Calculated properties

CdGaSbTe (R3m), hole carriers
functional: r2SCAN+SOC
remark: The undoped crystal's own electrons and holes change the coefficient by 10 μV/K or more up to 10¹⁸ per cm³ at 300 K, up to 10¹⁹ at 600 K and up to 10¹⁹ at 900 K, and the second set's often at heavier doping and lower temperature too. Those values, of which some even have their sign reversed, hang on the gap, and on giving electrons and holes the same relaxation time. r2SCAN usually makes a gap too narrow. HSE06 gives these bands a gap of 0.41 eV
(PF/τ)_max (300 K, abs(S) ≥ 100 μV/K): 3.7 ×10¹⁰ W/(m K² s)
(PF/τ)_max (600 K, abs(S) ≥ 100 μV/K): 13 ×10¹⁰ W/(m K² s)

Au3ScO6 (P-1), negative charge carriers (e⁻)
functional: r2SCAN+SOC
remark: The undoped crystal's own electrons and holes change the coefficient by 10 μV/K or more up to 10¹⁸ per cm³ at 900 K, and the second set's often at heavier doping and lower temperature too. Those values hang on the gap, and on giving electrons and holes the same relaxation time. r2SCAN usually makes a gap too narrow. HSE06 gives these bands a gap of 2.52 eV
peak relaxation-time-normalized power factor at 300 K: 24 ×10¹⁰ W/(m K² s)
peak relaxation-time-normalized power factor at 600 K: 44 ×10¹⁰ W/(m K² s)
peak relaxation-time-normalized power factor at 900 K: 56 ×10¹⁰ W/(m K² s)

Mg2CdSe3 (Cc), hole carriers
functional: r2SCAN+SOC
peak relaxation-time-normalized power factor at 300 K: 9.8 ×10¹⁰ W/(m K² s)
peak relaxation-time-normalized power factor at 600 K: 25 ×10¹⁰ W/(m K² s)
peak relaxation-time-normalized power factor at 900 K: 36 ×10¹⁰ W/(m K² s)

ordered Cd0.5Zn0.5Te (Cm), negative charge carriers (e⁻)
functional: HSE06+SOC
peak relaxation-time-normalized power factor at 300 K: 1.3 ×10¹⁰ W/(m K² s)
peak relaxation-time-normalized power factor at 600 K: 3.6 ×10¹⁰ W/(m K² s)
peak relaxation-time-normalized power factor at 900 K: 8.7 ×10¹⁰ W/(m K² s)

MgSiAsP (I2_12_12_1), negative charge carriers (e⁻)
functional: HSE06+SOC
(PF/τ)_max (300 K, abs(S) ≥ 100 μV/K): 2.4 ×10¹⁰ W/(m K² s)
(PF/τ)_max (600 K, abs(S) ≥ 100 μV/K): 15 ×10¹⁰ W/(m K² s)
(PF/τ)_max (900 K, abs(S) ≥ 100 μV/K): 33 ×10¹⁰ W/(m K² s)

BaCa3Si10O6N12 (P1), holes
functional: r2SCAN+SOC
peak relaxation-time-normalized power factor at 300 K: 5.9 ×10¹⁰ W/(m K² s)
peak relaxation-time-normalized power factor at 600 K: 9.9 ×10¹⁰ W/(m K² s)
peak relaxation-time-normalized power factor at 900 K: 12 ×10¹⁰ W/(m K² s)

Li3Ba2TaN4 (C2/c), hole carriers
functional: r2SCAN+SOC
peak relaxation-time-normalized power factor at 300 K: 21 ×10¹⁰ W/(m K² s)
peak relaxation-time-normalized power factor at 600 K: 28 ×10¹⁰ W/(m K² s)
peak relaxation-time-normalized power factor at 900 K: 29 ×10¹⁰ W/(m K² s)

actinium oxybromide (P4/nmm), negative charge carriers (e⁻)
functional: HSE06+SOC
(PF/τ)_max (600 K, abs(S) ≥ 100 μV/K): 8.6 ×10¹⁰ W/(m K² s)
(PF/τ)_max (900 K, abs(S) ≥ 100 μV/K): 18 ×10¹⁰ W/(m K² s)

BaCaMgP2 (Cmc2_1), negative charge carriers (e⁻)
functional: HSE06+SOC
peak relaxation-time-normalized power factor at 300 K: 4.3 ×10¹⁰ W/(m K² s)
peak relaxation-time-normalized power factor at 600 K: 14 ×10¹⁰ W/(m K² s)
peak relaxation-time-normalized power factor at 900 K: 29 ×10¹⁰ W/(m K² s)

Sr2Pb (Pnma), electrons
functional: r2SCAN+SOC
remark: The undoped crystal's own electrons and holes change the coefficient by 10 μV/K or more up to 10¹⁸ per cm³ at 600 K and up to 10¹⁹ at 900 K, and the second set's often at heavier doping and lower temperature too. Those values hang on the gap, and on giving electrons and holes the same relaxation time. r2SCAN usually makes a gap too narrow. HSE06 gives these bands a gap of 0.12 eV
peak relaxation-time-normalized power factor at 600 K: 26 ×10¹⁰ W/(m K² s)
peak relaxation-time-normalized power factor at 900 K: 43 ×10¹⁰ W/(m K² s)

D024 HfPt3 (P6_3/mmc), hole carriers
functional: r2SCAN+SOC
remark: The undoped crystal's own electrons and holes change the coefficient by 10 μV/K or more up to 10²⁰ per cm³ at 300 K, up to 10²¹ at 600 K and up to 10²¹ at 900 K, and the second set's often at heavier doping and lower temperature too. Those values, of which some even have their sign reversed, hang on the overlap, and on giving electrons and holes the same relaxation time. HSE06 gives these bands no gap
peak relaxation-time-normalized power factor at 300 K: 1.8 ×10¹⁰ W/(m K² s)
peak relaxation-time-normalized power factor at 600 K: 6.0 ×10¹⁰ W/(m K² s)
peak relaxation-time-normalized power factor at 900 K: 9.8 ×10¹⁰ W/(m K² s)

rock-salt CsF (Fm-3m), holes
functional: r2SCAN+SOC
peak relaxation-time-normalized power factor at 300 K: 38 ×10¹⁰ W/(m K² s)
peak relaxation-time-normalized power factor at 600 K: 75 ×10¹⁰ W/(m K² s)
peak relaxation-time-normalized power factor at 900 K: 97 ×10¹⁰ W/(m K² s)

Ag2Zn2TeO6 (C2/m), negative charge carriers (e⁻)
functional: HSE06+SOC
peak relaxation-time-normalized power factor at 300 K: 2.7 ×10¹⁰ W/(m K² s)
peak relaxation-time-normalized power factor at 600 K: 7.6 ×10¹⁰ W/(m K² s)
peak relaxation-time-normalized power factor at 900 K: 14 ×10¹⁰ W/(m K² s)

cubic antiperovskite Sr3BiN, negative charge carriers (e⁻)
functional: r2SCAN+SOC
remark: The undoped crystal's own electrons and holes change the coefficient by 10 μV/K or more up to 10¹⁸ per cm³ at 600 K and up to 10¹⁹ at 900 K, and the second set's often at heavier doping and lower temperature too. Those values hang on the gap, and on giving electrons and holes the same relaxation time. r2SCAN usually makes a gap too narrow. HSE06 gives these bands a gap of 0.58 eV
peak relaxation-time-normalized power factor at 300 K: 4.4 ×10¹⁰ W/(m K² s)
peak relaxation-time-normalized power factor at 600 K: 13 ×10¹⁰ W/(m K² s)
peak relaxation-time-normalized power factor at 900 K: 26 ×10¹⁰ W/(m K² s)

AuNb(PO4)2 (C2/m), negative charge carriers (e⁻)
functional: HSE06+SOC
peak relaxation-time-normalized power factor at 300 K: 8.2 ×10¹⁰ W/(m K² s)
peak relaxation-time-normalized power factor at 600 K: 26 ×10¹⁰ W/(m K² s)
peak relaxation-time-normalized power factor at 900 K: 39 ×10¹⁰ W/(m K² s)

CaSnF6 (R-3), negative charge carriers (e⁻)
functional: HSE06+SOC
peak relaxation-time-normalized power factor at 300 K: 3.5 ×10¹⁰ W/(m K² s)
peak relaxation-time-normalized power factor at 600 K: 9.4 ×10¹⁰ W/(m K² s)
peak relaxation-time-normalized power factor at 900 K: 16 ×10¹⁰ W/(m K² s)

CaCdSn (P-62m), negative charge carriers (e⁻)
functional: r2SCAN+SOC
remark: The undoped crystal's own electrons and holes change the coefficient by 10 μV/K or more up to 10²⁰ per cm³ at 300 K, up to 10²¹ at 600 K and up to 10²¹ at 900 K, and the second set's often at heavier doping and lower temperature too. Those values hang on the overlap, and on giving electrons and holes the same relaxation time. r2SCAN can close a real gap. HSE06 gives these bands no gap
peak relaxation-time-normalized power factor at 300 K: 17 ×10¹⁰ W/(m K² s)
peak relaxation-time-normalized power factor at 600 K: 35 ×10¹⁰ W/(m K² s)
peak relaxation-time-normalized power factor at 900 K: 53 ×10¹⁰ W/(m K² s)

Nb2Rh2GaSb (I-42d), hole carriers
functional: HSE06+SOC
peak relaxation-time-normalized power factor at 300 K: 7.2 ×10¹⁰ W/(m K² s)
peak relaxation-time-normalized power factor at 600 K: 22 ×10¹⁰ W/(m K² s)
peak relaxation-time-normalized power factor at 900 K: 37 ×10¹⁰ W/(m K² s)

Cd2Sn2Sb3P (C2), hole carriers
functional: HSE06+SOC
peak relaxation-time-normalized power factor at 300 K: 4.5 ×10¹⁰ W/(m K² s)
peak relaxation-time-normalized power factor at 600 K: 15 ×10¹⁰ W/(m K² s)
peak relaxation-time-normalized power factor at 900 K: 30 ×10¹⁰ W/(m K² s)

LaZnSbO (P4/nmm), hole carriers
functional: r2SCAN+SOC
remark: The undoped crystal's own electrons and holes change the coefficient by 10 μV/K or more up to 10¹⁹ per cm³ at 300 K, up to 10²⁰ at 600 K and up to 10²⁰ at 900 K, and the second set's often at heavier doping and lower temperature too. Those values, of which some even have their sign reversed, hang on the gap, and on giving electrons and holes the same relaxation time. r2SCAN can close a real gap. HSE06 gives these bands a gap of 0.36 eV
(PF/τ)_max (300 K, abs(S) ≥ 100 μV/K): 4.7 ×10¹⁰ W/(m K² s)
(PF/τ)_max (600 K, abs(S) ≥ 100 μV/K): 24 ×10¹⁰ W/(m K² s)

Ba4Te2SeS (P2/m), negative charge carriers (e⁻)
functional: r2SCAN+SOC
peak relaxation-time-normalized power factor at 300 K: 10 ×10¹⁰ W/(m K² s)
peak relaxation-time-normalized power factor at 600 K: 29 ×10¹⁰ W/(m K² s)
peak relaxation-time-normalized power factor at 900 K: 53 ×10¹⁰ W/(m K² s)

LiErO2 (P2_1/c), hole carriers
functional: HSE06 hybrid DFT
peak relaxation-time-normalized power factor at 300 K: 54 ×10¹⁰ W/(m K² s)
peak relaxation-time-normalized power factor at 600 K: 71 ×10¹⁰ W/(m K² s)
peak relaxation-time-normalized power factor at 900 K: 73 ×10¹⁰ W/(m K² s)

Li2C6H4O8S2·2H2O (P-1), hole carriers
functional: r2SCAN+SOC
remark: The holes are so heavy that they may hop rather than move in bands, which the calculation assumes
peak relaxation-time-normalized power factor at 300 K: 5.3 ×10¹⁰ W/(m K² s)
peak relaxation-time-normalized power factor at 600 K: 4.3 ×10¹⁰ W/(m K² s)
peak relaxation-time-normalized power factor at 900 K: 3.2 ×10¹⁰ W/(m K² s)

CaAg2SiTe4 (I-42m), negative charge carriers (e⁻)
functional: HSE06+SOC
peak relaxation-time-normalized power factor at 300 K: 7.2 ×10¹⁰ W/(m K² s)
peak relaxation-time-normalized power factor at 600 K: 16 ×10¹⁰ W/(m K² s)
peak relaxation-time-normalized power factor at 900 K: 23 ×10¹⁰ W/(m K² s)

Zr3Pd4Bi2Sb2 (I-42m), hole carriers
functional: HSE06+SOC
(PF/τ)_max (300 K, abs(S) ≥ 100 μV/K): 13 ×10¹⁰ W/(m K² s)

Ta2Co2AlSb (I-42d), hole carriers
functional: r2SCAN+SOC
remark: The undoped crystal's own electrons and holes change the coefficient by 10 μV/K or more up to 10¹⁹ per cm³ at 900 K, and the second set's often at heavier doping and lower temperature too. Those values hang on the gap, and on giving electrons and holes the same relaxation time. HSE06 gives these bands a gap of 1.31 eV
peak relaxation-time-normalized power factor at 300 K: 23 ×10¹⁰ W/(m K² s)
peak relaxation-time-normalized power factor at 600 K: 46 ×10¹⁰ W/(m K² s)
peak relaxation-time-normalized power factor at 900 K: 55 ×10¹⁰ W/(m K² s)

lithium aluminum ditelluride (I-42d), negative charge carriers (e⁻)
functional: r2SCAN+SOC
peak relaxation-time-normalized power factor at 300 K: 10 ×10¹⁰ W/(m K² s)
peak relaxation-time-normalized power factor at 600 K: 37 ×10¹⁰ W/(m K² s)
peak relaxation-time-normalized power factor at 900 K: 66 ×10¹⁰ W/(m K² s)

calcium titanium phosphate (R-3), negative charge carriers (e⁻)
functional: HSE06+SOC
remark: The electrons are so heavy that they may hop rather than move in bands, which the calculation assumes
peak relaxation-time-normalized power factor at 300 K: 3.4 ×10¹⁰ W/(m K² s)
peak relaxation-time-normalized power factor at 600 K: 3.4 ×10¹⁰ W/(m K² s)
peak relaxation-time-normalized power factor at 900 K: 3.4 ×10¹⁰ W/(m K² s)

AuCdSb (F-43m), negative charge carriers (e⁻)
functional: r2SCAN+SOC
remark: The undoped crystal's own electrons and holes change the coefficient by 10 μV/K or more up to 10²¹ per cm³ at 300 K, up to 10²¹ at 600 K and up to 10²¹ at 900 K, and the second set's often at heavier doping and lower temperature too. Those values, of which some even have their sign reversed, hang on the overlap, and on giving electrons and holes the same relaxation time. r2SCAN can close a real gap. HSE06 gives these bands no gap
peak relaxation-time-normalized power factor at 300 K: 0.14 ×10¹⁰ W/(m K² s)
peak relaxation-time-normalized power factor at 600 K: 0.29 ×10¹⁰ W/(m K² s)
peak relaxation-time-normalized power factor at 900 K: 0.65 ×10¹⁰ W/(m K² s)

SrNb2O4 (Pbcm), hole carriers
functional: r2SCAN+SOC
peak relaxation-time-normalized power factor at 300 K: 3.3 ×10¹⁰ W/(m K² s)
peak relaxation-time-normalized power factor at 600 K: 8.7 ×10¹⁰ W/(m K² s)
peak relaxation-time-normalized power factor at 900 K: 15 ×10¹⁰ W/(m K² s)

molybdenum dioxydifluoride (Cmcm), negative charge carriers (e⁻)
functional: r2SCAN+SOC
peak relaxation-time-normalized power factor at 300 K: 14 ×10¹⁰ W/(m K² s)
peak relaxation-time-normalized power factor at 600 K: 33 ×10¹⁰ W/(m K² s)
peak relaxation-time-normalized power factor at 900 K: 57 ×10¹⁰ W/(m K² s)

SrP3 (C2/m), hole carriers
functional: r2SCAN+SOC
remark: The undoped crystal's own electrons and holes change the coefficient by 10 μV/K or more up to 10¹⁹ per cm³ at 300 K, up to 10²⁰ at 600 K and up to 10²⁰ at 900 K, and the second set's often at heavier doping and lower temperature too. Those values hang on the gap, and on giving electrons and holes the same relaxation time. r2SCAN can close a real gap. HSE06 gives these bands a gap of 0.31 eV
(PF/τ)_max (300 K, abs(S) ≥ 100 μV/K): 7.1 ×10¹⁰ W/(m K² s)